Computed values

Compound  Symmetry  Case  measured  Theory  Remark  Result
Fe$_{5}$Pd  P4/mmm, no. 123  -  -  r²SCAN  -  volume 12.4 Å³ per atom
Zr$_{3}$Pt$_{4}$Sb$_{4}$  I$\bar{4}$2m, no. 121  -  -  HSE06+SOC  -  undoped Seebeck coefficient with scattering by density of states (600 K) -326 μV/K; undoped Seebeck coefficient with scattering by density of states (900 K) -219 μV/K
Ba$_{2}$Cu(BO$_{3}$)$_{2}$  C2/m, no. 12  -  -  r²SCAN  -  energy above hull 6 meV/atom; cohesive energy 5.99 eV/atom; density 5.04 g/cm³
Mg$_{4}$MnO$_{5}$(201) slab  C2/m, no. 12  terminated by a half-occupied layer of Mn, with O beneath, from the bulk band edges  -  HSE  -  surface ionization energy 4.14 eV
CuIn0.75Ga0.25Se2  I-42d  random alloy  undoped CuIn0.75Ga0.25Se2 (alloy, chalcopyrite, I-42d): band gap = 1.13 eV  HSE  -  computed band gap with spin-orbit coupling 0.86 eV; computed gap bowing 0.03 eV
NaTl$_{3}$Np$_{2}$S$_{6}$  C2/m, no. 12  -  -  HSE  -  computed band gap 1.50 eV
Ta$_{4}$Cr$_{3}$Mn  P4/mmm, no. 123  -  -  r²SCAN  -  resistivity times mean free path along worst axis 20.7 ×10⁻¹⁶ Ω m²
Mg$_{2}$Zn$_{3}$S$_{4}$Se  R3m, no. 160  -  -  PET-OMAD-S (machine-learned potential)  -  volume 21.1 Å³ per atom
SrPbMnCl$_{6}$  P$\bar{3}$1c, no. 163  -  -  r2SCAN+U+rVV10 shifted to the HSE06 gap  -  refractive index at 589 nm (across c) 1.90; refractive index at 589 nm (along c) 1.87
YbRu$_{4}$B$_{4}$  I4$_{1}$/acd, no. 142  -  -  r²SCAN  -  states at the Fermi level 0.86 per eV per atom
CaPdSi$_{2}$  Immm, no. 71  -  -  r²SCAN  -  states at the Fermi level 0.31 per eV per atom
C$_{4}$H$_{7}$N$_{3}$O$_{2}$S  P2/c, no. 13  -  -  r2SCAN+rVV10  -  mean Bader basin volume (C) 7.5 Å³; mean Bader basin volume (H) 3.1 Å³; mean Bader basin volume (O) 16.9 Å³; mean Bader basin volume (N) 14.0 Å³; mean Bader basin volume (S) 29.4 Å³
hexagonal BN  -  nearest-neighbor N$_{\mathrm{B}}$–H$_{\mathrm{i}}$ pair  -  PBE0  the host may rearrange around N_B–H_i(-1)  transition level above valence band (0/-1) 4.24 eV; transition level above valence band (-1/-2) 4.96 eV
Mg$_{11}$Ni$_{2}$Mn$_{7}$Ge$_{10}$O$_{40}$  R$\bar{3}$m, no. 166  -  -  r2SCANh  -  formation energy -2.28 eV per atom
Pb$_{3}$CdTe$_{4}$  P$\bar{4}$3m, no. 215  -  -  r²SCAN  -  hole mass (harmonic mean over directions) 0.492 m_e
P-6m2 WN(0001) on Cmcm InPO4(001)  -  -  -  r2SCAN+rVV10  this method failed a lab check: work of separation  work of separation 2.90 J/m²
rock-salt YN  Fm-3m  -  -  r²SCAN  -  bulk modulus 170 GPa
CuAl2Cr3S8  R3m  -  -  r²SCAN  -  largest spin moment within a sphere 2.73 μB
Mn$_{7}$Pd$_{9}$  I4/mmm, no. 139  -  -  BEEF-vdW  not the ground state  density of states within about 0.4 eV of the Fermi level 0.443 states/eV per atom; spin polarisation near the Fermi level -30.89 %; largest spin moment on one atom 3.966 μB
FePd6Au  P4/mmm  on the lattice of FePd6Ni  -  GGA-PBEsol  -  net magnetic moment 0.58 μB per atom
WSeS  P$\bar{6}$m2, no. 187  at 600 kelvin  -  r2SCAN+rVV10  -  median speed (heat carriers along the best direction) 2.3 km/s; median lifetime (heat carriers along the best direction) 31 ps
Gd(SeO$_{3}$)Cl  Pnma, no. 62  -  -  r²SCAN  -  bulk modulus 40 GPa
Na$_{2}$H$_{4}$Te$_{2}$O$_{7}$  P$\bar{1}$, no. 2  -  -  r²SCAN  -  electron Frohlich coupling 5.94; hole Frohlich coupling 7.38; mean longitudinal polar phonon 51 meV
KMnS2  C2/c  -  -  r2SCAN shifted to the HSE06 gap  -  computed onset above band gap 0.04 eV; onset of direct absorption at 10 per μm 1.98 eV; direct absorption at 589 nm 11 per μm; efficiency of an ideal solar cell 0.5 μm thick by direct absorption 28.9 %